Computed values

Formula & Symmetry & Case & Method & Remark & Result \\
\hline
a-Si19C73H8 (at.%, mass density 2.901 g cm⁻³) & - & - & r2SCAN+rVV10 & a learned potential made the glass & Young's modulus 361.572 GPa; mean coordination 3.715; mean bond length 1.690 Å; formation energy 0.499 eV/atom; pressure 11.808 GPa \\
CePt2In & P63/mmc & - & r2SCAN & - & field gradient Vzz (In) 15.9 ×10²¹ V/m²; field gradient's asymmetry (In) 0.00; quadrupole coupling size (In) 296 MHz; highest NQR line (In) 49.4 MHz \\
pyrochlore holmium titanate & - & - & r2SCAN & - & energy of formation -3.67 eV per atom \\
a-Ta28.57O71.43 (at.%) & - & Au replacing Ta, mean value for the sites sampled & HSE06 & this method missed its lab check; a learned potential made the glass; only 2 of 6 sites gave a value & vertical level above valence band (charge -1 to 0) 0.39 eV; vertical level below conduction band (charge -1 to 0) 4.56 eV \\
FeZn2Al & I-4m2 & - & r2SCAN & - & volume 13.2 Å³ per atom \\
La2Cu2O5 & Cc & - & r2SCAN+U & - & largest atomic moment 0.62 μB; magnetisation 0.00 T; lead of parallel spins over the best other order -80 meV per magnetic atom \\
Hf4CN & Cmmm & - & r2SCAN+D3(BJ)-ATM & - & density of states within about 0.2 eV of the Fermi level 0.415 states/eV per atom \\
LiBa4W2N7 & P2/c & - & r2SCAN shifted to the HSE06 gap & - & refractive index at long wavelengths 2.36; electronic permittivity 5.59; refractive index at 589 nm 2.50; birefringence at long wavelengths 0.079; birefringence at 589 nm 0.088; Abbe number 13 \\